Calculated properties

Hf3Pt2S7Se3 [P3m1, No. 156] was studied in HSE06+D3, where its volume of the unit cell equals 328.8 Å³, its number of atoms in the cell equals 15 and its volume per atom equals 21.92 Å³. ZrSnS4 [Pc, No. 7] was studied in DFT (PBEsol), where its cell volume (Z = 2) equals 245.2 Å³ and its volume per atom equals 20.44 Å³. Within TM, Nb [Fddd, No. 70] is found to have a unit cell volume of 145.2 Å³, a number of atoms in the cell of 8 and a volume per atom of 18.15 Å³. Within MACE-MPA-0 (machine-learned potential), MgHfZr3N5 [Cm] is found to have a unit-cell volume (20 atoms) of 235.3 Å³. Within DFT (PBE), La2ZnSb4 [P-4m2, No. 115] is found to have a unit-cell volume (Z = 1) of 202.8 Å³ and a volume per atom of 28.97 Å³. Sc4As3Se [Pm-3m, No. 221] was studied in r²SCAN+rVV10, where its volume of the unit cell (8 atoms) equals 161.6 Å³. CoNiB2 [Amm2, No. 38] was studied in SevenNet-l3i5 (machine-learned potential), where its unit cell volume equals 63.39 Å³ and its number of formula units Z equals 2. SrNi2AuIn3 [Pmmn, No. 59] was studied in DFT (PBE), where its unit cell volume equals 300.3 Å³ and its number of atoms in the cell equals 14. Within DFT-LDA, ordered Cs0.5Rb0.5AgS3 [C2, No. 5] is found to have a unit-cell volume (20 atoms) of 490.1 Å³ and a volume per atom of 24.51 Å³. rhombohedral HoOF was studied in r2SCAN meta-GGA, where its volume of the unit cell (hexagonal axes, 18 atoms) equals 235.4 Å³. NiPt [Pm-3m, No. 221] was studied in DFT (PBEsol), where its conventional cell volume equals 25.48 Å³ and its number of atoms in the cell equals 2. Within r2SCAN meta-GGA, ZnCr3(SO4)6 [R3, No. 146] is found to have a cell volume V (hexagonal axes, 102 atoms) of 1270 Å³. Within rev-vdW-DF2, Hf2CAs [P6_3/mmc, No. 194] is found to have a unit cell volume of 125.5 Å³, a number of atoms in the cell of 8 and a volume per atom of 15.69 Å³. Within r2SCAN meta-GGA, LiAcZr2N4 [Cmcm, No. 63] is found to have a unit cell volume (32 atoms) of 417.0 Å³. SrZnOSe [P6_3mc, No. 186] was studied in r²SCAN+rVV10, where its unit cell volume equals 162.8 Å³ and its number of formula units Z equals 2. Within rev-vdW-DF2, TaMoTe4 [P-3m1, No. 164] is found to have a conventional cell volume of 313.4 Å³ and a number of formula units Z of 2. CsVN2 [Fd-3m] was studied in r2SCAN meta-GGA, where its volume of the conventional unit cell equals 575.3 Å³, its number of atoms in the cell equals 32 and its volume per atom equals 17.98 Å³. SnO2 [Imma, No. 74] was studied in DFT (PBEsol), where its cell volume V equals 520.1 Å³ and its number of formula units Z equals 8. Li8Ag4BiSb3 [P-43m, No. 215] was studied in r2SCAN meta-GGA, where its volume of the conventional unit cell equals 295.2 Å³, its number of atoms in the cell equals 16 and its volume per atom equals 18.45 Å³. Within DFT (PBE), Cs3Fe4O7(OH)·H2O [P1, No. 1] is found to have a volume of the unit cell of 300.0 Å³ and a number of formula units Z of 1. Within DFT (PBEsol), Cs2Te [P6_3/mmc, No. 194] is found to have a unit cell volume of 276.2 Å³ and a number of formula units Z of 2. Within PET-MAD-S 1.6 (machine-learned potential), Ga3Al4P6As [R3m] is found to have a unit cell volume (hexagonal axes) of 871.4 Å³, a number of atoms in the cell of 42 and a volume per atom of 20.75 Å³. Nb4NiInC2 [P-6m2] was studied in DFT (PBEsol), where its unit-cell volume (Z = 1) equals 114.1 Å³. Within r2SCAN meta-GGA, antiperovskite Fe3RhN [Pm-3m] is found to have a unit cell volume (5 atoms) of 56.35 Å³.